DFT results

Crystal; Symmetry; System; Method; Remark; Result
Co1 F6 Na1 Rb2; No. 71; -; r2SCAN+U; -; "square root of the a-axis mean-square displacement of Rb at 298 K 0.122 Å; root-mean-square displacement of rubidium atoms along b at 298 K 0.122 Å; u_rms,∥c(Rb, 298 K) 0.116 Å; square root of the a-axis mean-square displacement of Na at 298 K 0.105 Å; root-mean-square displacement of sodium atoms along b at 298 K 0.104 Å; u_rms,∥c(Na, 298 K) 0.103 Å"
Co1 Pd1 Rh6; No. 12; -; DFT (r2SCAN); -; "Co-3d N(E_F) per eV per Co atom 1.16; Rh-4d N(E_F) per eV per Rh atom 1.11; Pd-4d N(E_F) per eV per Pd atom 0.84"
Ge1 Rh1 Tm1; No. 62; (210) face; DFT (r2SCAN); -; work function φ 4.0 eV
Si(001)/CoSi interface, with Ba segregation; -; -; r2SCAN with HSE06 band edges; this method failed its lab check; "n-SBH 0.36 eV; p-SBH 0.76 eV"
B1 Ba1 Li1 S3; No. 14; -; DFT (r2SCAN); -; "E above hull 0.0 meV/atom; crystal binding energy relative to isolated atoms 4.61 eV per atom; crystallographic density D_x 3.21 g/cm3"
Cd3ZnSe4; P-43m; Al on Zn's site, in the growth that favours it most; r2SCAN+rVV10 with HSE06 band edges; -; "E_form at the VBM (q = +1) -1.45 eV; E_form at the VBM (q = 0) 0.23 eV"
SrPt3Si2; P6/mmm; -; DFT-PBEsol; -; lowest zone-center optical phonon frequency (negative if imaginary) -30.98 1/cm
Au6 Ba1 Sb2; No. 123; -; DFT (r2SCAN); -; calculated band gap 0.0 eV
HfCoRh2; P4/mmm; -; DFT (r2SCAN); -; "ε_2^inter(3 eV) 27; ε_2^inter(5 eV) 12"
C32H40N2O4; No. 1; -; hybrid DFT (HSE06); -; "calculated direct band gap 3.85 eV; calculated SOC-corrected band gap 3.85 eV"
tetragonal Rb2HgO2(001) with a hexagonal SrP(10-10) overlayer; -; -; r2SCAN+rVV10; -; "W_sep 0.459 J/m²; shortest nearest-neighbour distance across the interface 2.50 Å; interfacial dipole shift 2.69 eV"
B2 O6 Ti1 Zn1; No. 14; Be substituting for B, growth conditions giving the lowest defect formation energy; r2SCAN with HSE06 band edges; -; "E_form at the VBM (q = +1) 1.69 eV; E_form at the VBM (q = 0) 2.36 eV; E_form at the VBM (q = -1) 3.40 eV"
Ag1 Ba1 Li1 S4 Si1; No. 82; -; r2SCAN shifted to the HSE06 gap; -; "index of refraction at 589 nm for light polarized perpendicular to the c-axis 2.32; refractive index along the c axis at 589 nm 2.25"
O5 V2; No. 14; positive charge carriers (holes); HSE06 + SOC; The holes are so heavy that they may hop rather than move in bands, which the calculation assumes; "Seebeck coefficient at 900 K and a carrier concentration of 1e+18 cm⁻³ 868 μV/K; Seebeck coefficient at 900 K and a carrier concentration of 1e+19 cm⁻³ 670 μV/K; Seebeck coefficient at 900 K and a carrier concentration of 1e+20 cm⁻³ 472 μV/K; Seebeck coefficient at 900 K and a carrier concentration of 1e+21 cm⁻³ 273 μV/K"
B2 Ge1 Ir5 Y2; No. 127; -; DFT (r2SCAN); -; EFG asymmetry parameter η at the B site 0.40
C1 Co1 N2; No. 194; (0001) plane strained biaxially by -3%; PET-OMAD-S (machine-learned potential); -; lowest zone-center optical phonon frequency (negative if imaginary) 100.2 1/cm
Fe1 Mn1 Si4; No. 123; -; r2SCAN+rVV10; -; "D(E) averaged from about 0.4 eV below to about 0.4 eV above E_F 0.369 states/eV per atom; spin polarization ratio near the Fermi energy -14.54 %; highest spin moment of any atom 0.772 Bohr magnetons"
Cd2 O7 Sb2; No. 12; -; hybrid DFT (HSE06); -; bulk elastic modulus 88 GPa
Al1 Au2 Ni1; No. 123; -; DFT (r2SCAN); -; mean ε2 over 800–2500 nm (interband only, no Drude term) 26
stannite Cu2HgSnTe4; -; Co substituting for Sn; r2SCAN+rVV10 with HSE06 band edges; -; "trap level E_t − E_v (-/2-) 0.35 eV; trap depth E_c − E_t (-/2-) 0.04 eV"
2D heterostructure ZrS2/W0.75Mo0.25S2; -; -; HSE06 with r2SCAN's spin-orbit shift; -; "calculated band gap E_g of W0.75Mo0.25S2 2.05 eV; calculated band gap E_g of ZrS2 1.98 eV"
Ca4 F2 O3; No. 12; temp. 600 K; DFT (r2SCAN); -; "median mean free path Λ of thermal energy carriers 9.5 nm; median group velocity of heat-carrying phonons 3.4 km/s; median lifetime of heat-carrying phonons 2.4 ps"
Cr1 S2 Sn1; No. 166; 120-degree spiral spin configuration; DFT (r2SCAN); -; "D(E) averaged from about 0.4 eV below to about 0.4 eV above E_F 0.326 states/eV per atom; highest spin moment of any atom 2.711 Bohr magnetons; magnetic energy difference ΔE vs. the FM-start calculation 1.082 meV per Cr atom"
Hf5Al3C; P63/mcm; neutral Al vacancy, Al-rich; DFT (r2SCAN); -; formation energy E_f 2.7 eV